First-principles data

Crystal; Space group; System; Theory; Remark; Defect formation energy [eV]
WTiMo2Te8; P-6m2; neutral V_{W} center, 48 atoms per supercell, pure elements as reference; rev-vdW-DF2; doubtful: it includes the strain energy of another functional's geometry; 2.34
ordered Mg3In0.75Ga0.25; P4/mmm; neutral In_{Mg} center (site 5 of 5), 32 atoms per supercell, pure elements as reference; r2SCAN meta-GGA; -; -0.07
SnCr2Te4; I4_1/amd; neutral V_{Sn} center, 28 atoms per supercell, pure elements as reference; GGA-PBEsol; -; 0.02
Cu3MgFe2O8; R-3m; neutral V_{O} center, O-rich growth conditions, 6c site at fractional coordinates (0, 0, 0.25); r2SCAN+U; -; 1.83
V3Zn2N; P4132; neutral Zn-on-V antisite, 24-atom cell, from the pure elements; GGA-PBEsol; -; 2.23
ZrTi2Sn2S10; P3m1; neutral O_{i} center, 45 atoms per supercell, pure elements as reference; optB88-vdW; doubtful: it includes the strain energy of another functional's geometry; -1.26
hexagonal Pm2O3; -; neutral V_{O} center (6-fold site), 30-atom supercell, O-rich conditions; r2SCAN meta-GGA; -; 6.63
Hf5Si4; P-31m; neutral O_{i} center, 54-atom supercell, Si-rich conditions; rMS-RPBEl; doubtful: it includes the strain energy of another functional's geometry; -1.89